Calculated properties

r2SCAN+rVV10 with HSE06 band edges predicts that N on S's site in CuSbS3 [R-3] (in the growth that favours it most) has a defect formation energy ΔHD,q (q = +1, EF = EV) of 4.04 eV, a defect formation energy ΔHD,q (q = 0, EF = EV) of 4.03 eV and a defect formation energy ΔHD,q (q = -1, EF = EV) of 4.09 eV. r2SCAN+rVV10 gives C17H16HgO2S2 [P21, No. 4] an avg. Bader charge (Hg) of 0.64 e, an avg. Bader charge (H) of 0.06 e, an avg. Bader charge (C) of 0.05 e, an avg. Bader charge (O) of -1.18 e and an avg. Bader charge (S) of 0.01 e. r²SCAN predicts that ZnTa2O6 [Imm2, No. 44] has a specific heat at constant volume at 298 K of 0.329 kJ/(kg K). TM gives inverse Heusler Mn2CoGe [F-43m] (remark: doubtful) a D(E) averaged from about 0.2 eV below to about 0.2 eV above EF of 0.717 states/eV per atom, an average Fermi velocity of 1.502 10⁵ m/s, a spin polarization near the Fermi level of 99.83 % and a maximum local spin moment of 2.755 μB. GGA-PBEsol gives A15 Mo3Al [Pm-3n] (+1% uniaxial strain along [111]) a D(E) averaged from about 0.2 eV below to about 0.2 eV above EF of 0.439 states/eV per atom, an E_strain of 1.258 meV/atom and a σ (uniaxial, tension positive) of 2.836 GPa. r²SCAN gives Ti2Rh9Cu [P4/mmm, No. 123] a rigidity modulus of 124 GPa, a Young's modulus (Y) of 318 GPa, a lateral contraction ratio ν of 0.29, a ρ of 10.9 g cm⁻³, a B of 249 GPa and a universal anisotropy index A^U of 0.60. r²SCAN gives Ru-99 Moessbauer spectrometry of VMoRu [P4/nmm, No. 129] an isomeric shift of ruthenium referred to Ru metal of -0.04 mm/s, a nuclear quadrupole coupling constant of ruthenium of -0.07 mm/s, a main component Vzz of the EFG tensor at Ru of -0.94 ×10²¹ V/m² and a quadrupole asymmetry parameter for ruthenium of 0.00. r²SCAN predicts that CdAl4As4S [Cm, No. 8] has a cell volume per atom of 23.1 Å^3/atom. r²SCAN predicts that Gd2SiO5 [C2/c, No. 15] has an energy offset ΔE to the next same-spin valence band of 0.07 eV. r2SCAN+rVV10 predicts that tetragonal Ba2OTe (001) deposited on tetragonal CuBSe2 (110) has a W_sep of 0.329 J/m², a shortest nearest-neighbor distance across the interface of 3.31 angstrom and an interfacial dipole of -0.595 eV. GGA-PBEsol predicts that NaLa6Pb [P4/mmm, No. 123] has a bulk modulus B0 of 32 GPa. r²SCAN gives Ni2Rh5Pt2 [C2/m, No. 12] a D(EF) with spin-orbit interaction of 1.12 per eV per atom and a SOC-corrected cohesive energy of 5.10 eV per atom. r²SCAN predicts that CaCu2ZnSi [Imm2, No. 44] has a ΔHf of -0.26 eV per atom. r²SCAN predicts that a TiPdGe contact to zinc telluride (001) has an interfacial energy per unit area (γ_int) of 0.96 J/m². GGA-PBEsol gives CdAlInS4 [I-4, No. 82] a static dielectric constant ε0 of 9.8. r2SCAN+rVV10 predicts that KGaI2 [Cm] has a ΔHf of -0.96 eV per atom.